orthorhombic B3CrMo [Cmcm]; r2SCAN meta-GGA; maximum integrated spin magnetization within an atomic sphere: 1.47 μ_B
tetragonal Pd9Sn2Y [P4/mmm]; r2SCAN meta-GGA; mean Bader effective charge Q_B of Y: 1.74 e; mean Bader effective charge Q_B of Pd: -0.39 e; mean Bader effective charge Q_B of Sn: 0.87 e